Simulation summary

## monoclinic Nb6CP2 [No. 14]
DFT-r2SCAN results
principal component of the electric field gradient at the carbon site: 0.52 ×10²¹ V/m²
EFG asymmetry (C): 1
principal component of the electric field gradient at the phosphorus site: -2.00 ×10²¹ V/m²
EFG asymmetry (P): 0.39

## monoclinic Sn2In8Pd [No. 12]
DFT-r2SCAN results
perceptual lightness L*: 92
colour parameter a*: 0.00
CIELAB b*: 0.00
chroma (C*_ab): 0.00

## orthorhombic ZnTbCsSe3 [No. 63], Al_{Zn} defect
r²SCAN+rVV10 with HSE06 band edges results
remark: further charges may be stable; 4f levels left out
(+/-) level relative to the valence band maximum: 2.83 eV
(+/-) level's depth below the conduction band minimum: 0.15 eV

## Rb2MnI6 [Fm-3m]
DFT-HSE06 results
computed single-spin-channel band gap: 3.19 eV

## monoclinic LaO2H2I [No. 11]
DFT-HSE06 results
computed electronic band gap: 4.16 eV

## orthorhombic Mg2BeSeTe2 [No. 44], -1.2% biaxial strain in the (010) plane
PET-OMat-S (machine-learned potential) results
V/N: 27.4 Å3/atom

## monoclinic GaCsSe3 [No. 14], Br_{Se} defect, site 4e at 0.5 0.67 0.69
r²SCAN+rVV10 with HSE06 band edges results
remark: further charges may be stable
(+/-) level relative to the valence band maximum: 1.16 eV
(+/-) level's depth below the conduction band minimum: 1.57 eV

## monoclinic CuTlLiF6 [No. 15]
r²SCAN+U results
principal component of the electric field gradient at the lithium site: -0.054 ×10²¹ V/m²
EFG asymmetry (Li): 0.61
modulus of the lithium nuclear quadrupole coupling e²Qq/h: 0.052 MHz
Li NQR frequency ν_NQR (highest line): 0.028 MHz
principal component of the electric field gradient at the thallium site: 13.7 ×10²¹ V/m²
EFG asymmetry (Tl): 0.26

## w-boron monoarsenide, -0.5% biaxial strain in the (10-10) plane
DD-r²SCANH results
computed electronic band gap: 1.75 eV
experiment: unstrained BAs (zincblende, F-43m): band gap = 1.82 eV

## RuTa gate on a-HfSiO4
r²SCAN with HSE06 band edges results
remark: a learned potential made the glass; doubtful
Schottky barrier Φ_p: 4.51 eV

## monoclinic Zn9Pd3Ba [No. 12]
DFT-r2SCAN results
imaginary part of the interband dielectric function at 3 eV: 9.4
imaginary part of the interband dielectric function at 5 eV: 5.4

## SrPd2Bi2 [C2/m]
r²SCAN+rVV10 results
average Bader volume of Sr: 21.1 Å^3
average Bader volume of Pd: 23.2 Å^3
average Bader volume of Bi: 30.3 Å^3

## tetragonal CuPd2MgH [No. 123]
DFT-r2SCAN results
ε_1 at 633 nm: -5.1
dielectric loss factor ε″ at 633 nm wavelength: 22

## orthorhombic Ac3Si6N11 [No. 59]
DFT-r2SCAN results
B_0: 172 GPa

## TaAg5 [P-62m]
DFT-PBEsol results
formation energy per atom: 0.24 eV atom⁻¹

## monoclinic Pd3BaTe2 [No. 12]
DFT-r2SCAN results
average QTAIM charge of Ba: 1.35 e
average QTAIM charge of Pd: -0.22 e
average QTAIM charge of Te: -0.35 e

## BiTe2Br4 [P-1], (01-1) surface, ending in 2 Br over TeBr2, from the bulk band edges
r²SCAN+rVV10 results
E_vac − E_CBM: 5.72 eV

## double perovskite MoMgBa2O6, Mg_{Ba} defect, in the growth that favours it most
r²SCAN with HSE06 band edges results
remark: further charges may be stable
formation energy (E_F = E_g/2): 2.41 eV

## Li4Au5 [I4/mmm]
DFT-r2SCAN results
mean imaginary part of the interband dielectric function from 800 to 2500 nm: 45

## MgPt2Ga2 [P-3m1]
DFT-r2SCAN results
B_0: 131 GPa

## tetragonal Ni2Zr9P4 [No. 127]
DFT-r2SCAN results
1D u_rms(Zr) at 0 K: 0.036 Å
1D u_rms(Ni) at 0 K: 0.043 Å
1D u_rms(P) at 0 K: 0.045 Å

## Li2Ta3N5 [C2/m], (102) surface
DFT-r2SCAN results
work function φ: 2.97 eV

## NiCo5Ge3 [P63/mcm], at 2 GPa
DFT-PBEsol results
cell parameter a: 6.857 Å
lattice parameter c: 4.924 Å
ρ_calc: 9.463 g cm⁻³
mean nearest-neighbor separation: 2.342 Å
shortest Ge–neighbor distance in the first coordination shell: 2.281 Å
longest Ge–neighbour distance in the first coordination sphere: 2.673 Å

## monoclinic BiTb2K3Te6 [No. 12]
r²SCAN+rVV10 results
VB1–VB2 splitting: 0.00 eV